Computed values

Formula	Space group	experiment	Method	Constant-volume heat capacity at 50 K [J/(mol K)]	Constant-volume heat capacity at 100 K [J/(mol K)]	Constant-volume heat capacity at 200 K [J/(mol K)]	Constant-volume heat capacity at 298 K [J/(mol K)]	Constant-volume heat capacity at 600 K [J/(mol K)]	Constant-volume heat capacity at 1000 K [J/(mol K)]
γ-eucryptite (LiAlSiO4)	Pc	LiAlSiO4 (β-eucryptite): heat capacity 113.3 J/(mol K) (298 K)	r2SCAN meta-GGA	9.8	34.3	79.8	109.9	150.5	165.2
triclinic SrMgSn(PO4)2	P-1	-	r2SCAN meta-GGA	51	109	179	224	285	308